According to r²SCAN+U, Na₂Co(CO₃)₂ (P-1) has a site-averaged Co spin moment (incl. induced contributions) of 3 Bohr magnetons. At the r²SCAN+D3(BJ)-ATM level, ZrAlB₄ (Pmma) ((2+2) SL) shows a mean density of states in a window of roughly ±0.4 eV centred on EF of 0.151 states/eV per atom. At the r²SCAN level, Mg₃PdAl₃Ge₂ (P-62m) shows an atomic volume of 18 Å³/atom. At the r²SCAN level, Ba₄InSn₃ (Pmm2) shows a Fermi-level density of states g(EF) in the presence of SOC of 0.40 per eV per atom. At the r²SCAN+rVV10 level, Au₅GaP (P4/mmm) shows an atomic volume of 18 Å³/atom. According to r²SCAN+rVV10, CsNpTiS₄ (P-1) has a conduction-band density-of-states effective mass of 6.3 m_e, a 300 K effective density of conduction-band states NC of 3.9e+20 per cm³, an energy separation to the next conduction band of the same spin of 0.08 eV, an effective hole mass of 13 m_e, a density-of-states mass md* for holes of 14 m_e and a valence band effective density of states Nv at 300 K of 1.3e+21 per cm³. At the HSE level, BaCuB₂O₅ (C2) shows a calculated Eg of 3.9 eV. At the DD-RSH-CAM level, C4H20B4Cl2N2O6 (P-1) (+2.4% uniaxial strain along [010], other dimensions held) shows a calculated Eg of 8.4 eV.